DFT results

When the thallium mercury chromium fluoride TlHgCrF6 in #149 is calculated with HSE06 hybrid DFT, the theoretical direct gap E_g^dir is 4.06 eV and the theoretical band gap with SOC is 3.95 eV.
When zinc blende beryllium sulphide in #216 is calculated with PBEsol, with HSE06's band energies, the hole transport lifetime τ_tr is 62 fs, the mobility of holes along the most favourable axis, computed using full matrix elements is 140 cm² V⁻¹ s⁻¹, the magnitude of the Seebeck coefficient at a hole concentration of 10¹⁸ cm⁻³ in that model is 490 uV/K, the hole density-of-states effective mass (HSE06 bands) is 1.37 m_0, the electron weighted mobility μ_w (mobility × DOS mass^(3/2)) is 440 cm² V⁻¹ s⁻¹ and the μ(m*_DOS/m_0)^(3/2) for holes is 230 cm² V⁻¹ s⁻¹.
We ran r²SCAN+rVV10 on CsTl2Bi in Pmmn and found that its colour parameter L* is 75, its CIELAB red-green coordinate a* is -2, its color parameter b* is -5 and its C* value in CIELAB color space is 5.
When Ga3InP3Sb in #156 (at 1 GPa) is calculated with SOGGA, the lowest ω_opt(Γ) (< 0 if imaginary) is 38.91 cm-1.
When Bi2In4NP in #156 is calculated with PET-MAD-S 1.6 (machine-learned potential), the ΔH_f is 0.10 eV/atom.
When the iron indium plutonium oxide FeIn2PuO8 in #65 is calculated with HSE06 hybrid DFT, the largest unsigned sphere-projected magnetic moment among iron sites is 3.95 Bohr magnetons, the largest unsigned sphere-projected magnetic moment among plutonium sites is 1.41 Bohr magnetons and the largest unsigned sphere-projected magnetic moment among oxygen sites is 0.11 Bohr magnetons.
When the Sc-Ni-Sn compound Sc2NiSn2 in #12 is calculated with r2SCAN meta-GGA, the colour parameter L* is 73, the CIELAB red-green coordinate a* is 2, the color parameter b* is 0.00 and the C* value in CIELAB color space is 2.
When NaCl-type KI(100) on an orthorhombic Ag2SO4(111) substrate is calculated with r²SCAN+rVV10, the work of separation W_sep is 0.64 J/m2, the shortest distance across the interface is 2.68 Å and the interfacial dipole energy is -0.41 eV.
When the La-Mg-Rh compound LaMgRh4 in #216 is calculated with r2SCAN meta-GGA, the ΔH_f is -0.47 eV/atom.
We ran r2SCAN meta-GGA on the rubidium lithium zinc fluoride Rb2LiZnF6 in #166 and found that its ΔH_f is -2.66 eV/atom.
We ran r2SCAN meta-GGA on the calcium magnesium phosphide Ca2MgP2 in #36 and found that its theoretical direct gap E_g^dir is 2.00 eV.
When the potassium strontium boride KSrB12 in #225 is calculated with r2SCAN meta-GGA, the atomic volume is 10.6 Å³/atom.